Simulation summary

With r²SCAN+rVV10, we obtain for MoReS6W (Cm) a unit-cell volume of 323.8 Å³, a number of formula units Z of 2 and a volume per atom of 17.99 Å³.
With r²SCAN, we obtain for Al4GaNi (P4/mmm) a conventional cell volume (6 atoms) of 98.37 Å³.
With r²SCAN+rVV10, we obtain for chromium monoarsenide (P6_3/mmc) a volume of the conventional unit cell of 66.04 Å³ and a number of atoms in the cell of 4.
With rev-vdW-DF2, we obtain for krypton (P6_3/mmc) (remark: doubtful: two programs disagree under rev-vdW-DF2) a unit cell volume (2 atoms) of 91.03 Å³ and a volume per atom of 45.52 Å³.
With GGA-PBE, we obtain for Co2Fe5In12 (P-1) a volume of the conventional unit cell of 358.5 Å³, a number of atoms in the cell of 19 and a volume per atom of 18.87 Å³.
With r²SCAN+rVV10, we obtain for GaSSi (R-3m) a unit cell volume (hexagonal axes, 18 atoms) of 382.5 Å³.
Calculations on manganous oxide (R-3m) with PBEsol+U yield a unit cell volume (hexagonal axes) of 64.98 Å³ and a number of formula units Z of 3.
With HSE, we obtain for cobalt monosilicide (Pnma) a unit cell volume (Z = 4) of 89.10 Å³.
With r²SCAN, we obtain for AlGa2LaS6 (C2/c) a unit cell volume (Z = 4) of 940.8 Å³.
With MS1, we obtain for NbNi4 (I4/m) a volume of the unit cell of 116.6 Å³ and a number of formula units Z of 2.
With PET-OMAD-S (machine-learned potential), we obtain for Ag2S2Sr (P-3m1) a unit-cell volume (5 atoms) of 106.3 Å³.
With TM, we obtain for TiNbMoAl (P4mm) a cell volume V of 65.04 Å³, a number of atoms in the cell of 4 and a volume per atom of 16.26 Å³.
Calculations on PtAlNi (P3m1) with N12 yield a unit-cell volume of 79.52 Å³ and a number of formula units Z of 2.
Calculations on CsPd2Sb (Pmmn) with r²SCAN+rVV10 yield a unit cell volume of 230.6 Å³ and a number of formula units Z of 2.
Calculations on CsSe2Tl3 (C2/m) with r²SCAN+rVV10 yield a cell volume of 834.2 Å³, a number of atoms in the cell of 24 and a volume per atom of 34.76 Å³.
With GGA-PBEsol, we obtain for MgHg5S3Se3 (P3m1) a volume of the unit cell of 320.5 Å³ and a number of atoms in the cell of 12.
With r²SCAN, we obtain for Au2Se5Sr2Ti (C2/m) a unit cell volume (20 atoms) of 480.7 Å³.
With PET-OMat-S (machine-learned potential), we obtain for FeIn2Mn (Fm-3m) a unit cell volume (16 atoms) of 270.1 Å³ and a volume per atom of 16.88 Å³.
Calculations on GeSc2Sb2Te7 (P-3m1) with rev-vdW-DF2 yield a conventional cell volume (12 atoms) of 366.4 Å³ and a volume per atom of 30.53 Å³.
With GGA-PBE, we obtain for HfO6Sr2Ti (I4/m) a unit cell volume (20 atoms) of 261.5 Å³.
Calculations on B2Ca3N4 (Cmce) with r²SCAN yield a volume of the conventional unit cell (108 atoms) of 1558 Å³.
Calculations on CuO2Rh (Pmna) with r²SCAN+U yield a cell volume V (8 atoms) of 92.24 Å³ and a volume per atom of 11.53 Å³.
Calculations on Ba3CaS4 (Cmmm) with HSE yield a volume of the unit cell (16 atoms) of 487.1 Å³.
With GGA-PBEsol, we obtain for Mg2VN3 (Cc) a volume of the conventional unit cell (Z = 4) of 270.7 Å³ and a volume per atom of 11.28 Å³.
Calculations on zinc-blende tin monocarbide (F-43m) with PET-OMat-S (machine-learned potential) yield a unit cell volume of 131.3 Å³, a number of formula units Z of 4 and a volume per atom of 16.41 Å³.
Calculations on AcOsRuSi2 (I-4m2) with r²SCAN yield a cell volume V (10 atoms) of 190.2 Å³.
Calculations on Cu6S8TiW (F-43m) with r²SCAN+rVV10 yield a unit cell volume of 1251 Å³ and a number of formula units Z of 4.
With r²SCAN, we obtain for Fr2Rb2Ag4TeSe3 (Cm) a volume of the unit cell of 791.2 Å³, a number of formula units Z of 2 and a volume per atom of 32.97 Å³.
With DFT-LDA, we obtain for hcp metallic silver (P6_3/mmc) a unit cell volume of 32.08 Å³ and a number of atoms in the cell of 2.
With rigid-ion Morse (force field), we obtain for Mg8SiGe3O16 (Pm) a cell volume of 308.6 Å³ and a number of atoms in the cell of 28.
Calculations on indium monobromide (Fm-3m) with AFQMC yield a cell volume (Z = 4) of 294.0 Å³.
With r²SCAN, we obtain for AcGaN2 (P2_12_12_1) a unit cell volume of 245.9 Å³ and a number of atoms in the cell of 16.